Computed values

LDA run on InSbS3 in Cmc21 finished: unit cell volume (20 atoms) = 450.6 Å³
r2SCAN run on Mo2Ge3Si in P4mm, No. 99 finished: unit cell volume = 87.72 Å³, number of formula units Z = 1
PET-OMat-S+D3(BJ) (machine-learned potential) run on YHo2Cs3Se6 in C2/m, No. 12 (remark: not the ground state) finished: unit cell volume = 756.2 Å³, number of formula units Z = 2, volume per atom = 31.51 Å³
r2SCAN run on NaLiBe2As2 in P-3m1, No. 164 finished: unit cell volume (6 atoms) = 102.4 Å³
LDA run on TeSbI in P3m1 finished: unit cell volume = 103.4 Å³, number of atoms in the cell = 3, volume per atom = 34.46 Å³
r2SCAN run on CsKMnF2Cl4 in I-4m2 finished: unit cell volume (Z = 2) = 464.3 Å³
PBE+U run on Cr7MnO12 in R-3, No. 148 finished: unit cell volume (hexagonal axes) = 607.8 Å³, number of formula units Z = 3
r2SCAN+rVV10 run on scheelite-type KReO4 finished: unit cell volume = 391.2 Å³, number of atoms in the cell = 24
r2SCAN run on HfCu2P2 in P-3m1, No. 164 finished: unit cell volume (Z = 1) = 75.95 Å³
HSE06 run on Na2LiSbSe4 in I-4, No. 82 finished: unit cell volume = 448.6 Å³, number of atoms in the cell = 16
optPBE-vdW run on Sb6O8S in R-3 finished: unit cell volume (hexagonal axes, 45 atoms) = 806.0 Å³
optB86b-vdW run on Mg2In2S5 in P-3m1, No. 164 finished: unit cell volume = 201.8 Å³, number of atoms in the cell = 9
PET-OMAD-S (machine-learned potential) run on CaNiCl6 in R-3, No. 148 finished: unit cell volume (hexagonal axes, 24 atoms) = 531.5 Å³
r2SCAN run on Au3Zn4 in R-3m, No. 166 finished: unit cell volume (hexagonal axes, Z = 3) = 350.5 Å³, volume per atom = 16.69 Å³
HISS+SOC run on WRe4Al in F-43m, No. 216 finished: unit cell volume (24 atoms) = 373.4 Å³, volume per atom = 15.56 Å³
PBEsol run on EuCa6 in R-3, No. 148 finished: unit cell volume (hexagonal axes) = 837.1 Å³, number of formula units Z = 3
PBE+D3(BJ) run on PdPt3Te4 in Cm, No. 8 finished: unit cell volume (Z = 2) = 355.6 Å³
optB86b-vdW run on rock-salt KH finished: unit cell volume = 177.2 Å³, number of atoms in the cell = 8, volume per atom = 22.15 Å³
PET-OMAD-S (machine-learned potential) run on CuZnIn2 in P63/mmc, No. 194 finished: unit cell volume = 155.1 Å³, number of formula units Z = 2
r2SCAN run on Na2In(CO3)(PO4) in P21/m, No. 11 finished: unit cell volume (Z = 2) = 319.0 Å³, volume per atom = 13.29 Å³
PBEsol run on CaSn2Se3 in P-3m1, No. 164 finished: unit cell volume = 158.4 Å³, number of formula units Z = 1
HSE06 run on NiB2O4 in C2/c, No. 15 finished: unit cell volume = 214.2 Å³, number of formula units Z = 4
r2SCAN run on Ca5Mn2Sn2Te3 in I4/mmm, No. 139 finished: unit cell volume (Z = 2) = 695.3 Å³
r2SCAN run on (N3S4)(HSO4) in P1 finished: unit cell volume = 216.7 Å³, number of formula units Z = 1